Calculated properties

r2SCAN with spin–orbit coupling run on MnRuRhSn in F-43m finished: Ru orbital moment for magnetization along [1 −1 1] = -0.019 Bohr magnetons, Ru orbital moment for magnetization along [110] = -0.006 Bohr magnetons
r2SCAN with spin–orbit coupling run on BaCrAsO6 in P312, no. 149 finished: orbital moment μL of Cr for spins parallel to [−0.04 0 1] = -0.005 Bohr magnetons, orbital moment μL of Cr for spins parallel to [1 0 0.03] = -0.019 Bohr magnetons
r2SCAN with spin–orbit coupling run on Hf2VMn3 in R-3m, no. 166 finished: orbital moment per V atom (M ∥ a) = -0.029 Bohr magnetons
r2SCAN with spin–orbit coupling run on Li4CoSnO6 in C2, no. 5 finished: orbital moment μL of Co for spins parallel to [0.01 −0.01 1] = 0.018 Bohr magnetons, orbital moment μL of Co for spins parallel to [1 0.03 0.32] = 0.051 Bohr magnetons
r2SCAN with spin–orbit coupling run on Rb2Co2RhS4 in Fmmm, no. 69 finished: orbital moment per Co atom (M ∥ a) = 0.027 Bohr magnetons, orbital moment per Rh atom (M ∥ a) = 0.001 Bohr magnetons, orbital moment per S atom (M ∥ a) = 0.002 Bohr magnetons, Co orbital moment for magnetization along the b axis = 0.016 Bohr magnetons, Rh orbital moment for magnetization along the b axis = 0.008 Bohr magnetons, S orbital moment for magnetization along the b axis = 0.002 Bohr magnetons
r2SCAN with spin–orbit coupling run on chromium(II) orthosilicate (Cr2SiO4) in Fddd, no. 70 finished: Cr orbital moment for magnetization along the b axis = -0.032 Bohr magnetons
r2SCAN with spin–orbit coupling run on VCr4Mn5 in P4/mmm, no. 123 finished: orbital moment of V for c-axis magnetisation = -0.022 Bohr magnetons, orbital moment per V atom (M ∥ a) = -0.021 Bohr magnetons
r2SCAN with spin–orbit coupling run on AgCrHfS4 in Imma, no. 74 finished: Cr orbital moment for magnetization along the b axis = -0.023 Bohr magnetons